At the PBEsol+D3(BJ) level, tetragonal Al2As2InP in I-4m2 shows a hole effective mass m_h* harmonically averaged over directions of 0.215 m₀.
At the PBE+D3(BJ) level, trigonal In4S3Se in P-3m1 shows a hole effective mass m_h* harmonically averaged over directions of 0.225 m₀.
At the GLLB-SC level, ScTlMo2O8 in P-3m1 shows a hole effective mass m_h* harmonically averaged over directions of 1.608 m₀.
At the DFT-PBEsol level, K5Na3S4 in P-43m (remark: doubtful) shows a hole effective mass m_h* harmonically averaged over directions of 4.277 m₀.
At the PBE+D3(BJ) level, rhombohedral Cl3Sc in R-3 (+4.5% (0001) biaxial strain, out-of-plane dimension fixed) shows a hole effective mass m_h* harmonically averaged over directions of 1.460 m₀, a total energy per atom referenced to zero strain of 17.78 meV per atom and an average of the two in-plane principal stresses (tension taken as positive) of 2.274 GPa.
At the DFT (LDA) level, orthorhombic FeS2 (remark: doubtful) shows a hole effective mass m_h* harmonically averaged over directions of 0.737 m₀.
At the optB88-vdW level, antifluorite Na2O (remark: doubtful) shows a hole effective mass m_h* harmonically averaged over directions of 4.960 m₀.
According to DFT-PBE, tetragonal Al2GaN4Sc in P4mm has a hole effective mass m_h* harmonically averaged over directions of 0.316 m₀.
At the GLLB-SC level, rhombohedral AlN2Sc in R-3m (+1.6% (0001) biaxial strain) shows a hole effective mass m_h* harmonically averaged over directions of 0.567 m₀.
At the WC level, trigonal AlGa2InO6 in P-3m1 (remark: doubtful) shows a hole effective mass m_h* harmonically averaged over directions of 1.827 m₀.
At the DFT-PBEsol level, HfZrGe2O8 in Pmm2 shows a hole effective mass m_h* harmonically averaged over directions of 1.659 m₀.
According to DFT-r2SCAN, hexagonal K3Sb (remark: doubtful) has a hole effective mass m_h* harmonically averaged over directions of 1.500 m₀.
According to revPBE, trigonal C2HfSi in P3m1 (+1.6% (0001) biaxial strain) has a hole effective mass m_h* harmonically averaged over directions of 2.325 m₀, a total energy per atom referenced to zero strain of 4.977 meV per atom and an average of the two in-plane principal stresses (tension taken as positive) of 3.639 GPa.
According to GLLB-SC, monoclinic Mg4SeTe3 in Cm has a hole effective mass m_h* harmonically averaged over directions of 0.578 m₀.
According to vdW-DF-C09, chalcopyrite AgGaTe2 (remark: doubtful: the gap is so narrow that the bands may be inverted) has a hole effective mass m_h* harmonically averaged over directions of 0.071 m₀.
According to DFT-PBE, monoclinic AlGa5N6 in Cm (+2.4% (001) biaxial strain) has a hole effective mass m_h* harmonically averaged over directions of 0.424 m₀, a total energy per atom referenced to zero strain of 16.10 meV per atom and an average of the two in-plane principal stresses (tension taken as positive) of 8.905 GPa.
At the DFT-r2SCAN level, beta-cristobalite SiO2 in I-42d (remark: doubtful) shows a hole effective mass m_h* harmonically averaged over directions of 3.224 m₀.
At the DFT (LDA) level, orthorhombic BN2Sc in Pmn21 shows a hole effective mass m_h* harmonically averaged over directions of 0.480 m₀.
In experiments on unstrained TeZn (F-43m), the hole mass is 0.65 m_e (298 K). According to GLLB-SC, TeZn (uniaxially strained by +1% along [111]) has a hole effective mass m_h* harmonically averaged over directions of 0.213 m₀.
According to DFT-r2SCAN, AlAs (-1.6% (110) biaxial strain) has a hole effective mass m_h* harmonically averaged over directions of 0.274 m₀, a total energy per atom referenced to zero strain of 6.132 meV per atom and an average of the two in-plane principal stresses (tension taken as positive) of -2.670 GPa.
According to DFT-PBEsol, Pb2ZrTiO6 in Amm2 has a hole effective mass m_h* harmonically averaged over directions of 0.546 m₀.
According to DFT-PBE, monoclinic AlGaIn2Mg2O8 in Pm (uniaxially strained by +3% along [001]) (remark: doubtful) has a hole effective mass m_h* harmonically averaged over directions of 2.496 m₀.
According to DFT-PBEsol, trigonal BaCaO12Sb4 in P-31m (remark: doubtful) has a hole effective mass m_h* harmonically averaged over directions of 3.422 m₀.
At the DFT-PBEsol level, AgBiCl6Cs2 double perovskite shows a hole effective mass m_h* harmonically averaged over directions of 0.393 m₀.
At the DFT-PBEsol level, monoclinic Al2AsIn2P2Sb in Pm shows a hole effective mass m_h* harmonically averaged over directions of 0.141 m₀, a largest normal-mode wavenumber at the simulation cell's Brillouin-zone center of 401.3 1/cm and an energy of mixing ΔE_mix (reference states: In4P2AsSb and Al4P2AsSb, both in space group Pm) of 12.23 meV per atom.
According to PBE+D3, MgO (+1.6% [001] uniaxial strain, lateral dimensions fixed) has a hole effective mass m_h* harmonically averaged over directions of 0.865 m₀.
At the DFT (LDA) level, AlN (uniaxially strained by +3% along [11-20]) shows a hole effective mass m_h* harmonically averaged over directions of 0.665 m₀.
At the LAK level, trigonal AlGaInN3 in P3m1 (remark: doubtful) shows a hole effective mass m_h* harmonically averaged over directions of 0.511 m₀.
At the DFT-PBEsol level, Li3PO4 in Pnma (-3% biaxial strain in the (001) plane) shows a hole effective mass m_h* harmonically averaged over directions of 3.076 m₀, a total energy per atom referenced to zero strain of 10.40 meV per atom and an average of the two in-plane principal stresses (tension taken as positive) of -5.428 GPa.
At the DFT-PBE level, cubic F2Sr in Fm-3m (at 15 GPa) (remark: doubtful) shows a hole effective mass m_h* harmonically averaged over directions of 1.996 m₀.
According to DFT-PBEsol, cubic ILi in Fm-3m (-1.5% (001) biaxial strain) (remark: doubtful) has a hole effective mass m_h* harmonically averaged over directions of 0.622 m₀.
At the rVV10 level, tetragonal Al2BGaN4 in I-42m (+0.8% (100) biaxial strain) shows a hole effective mass m_h* harmonically averaged over directions of 0.601 m₀.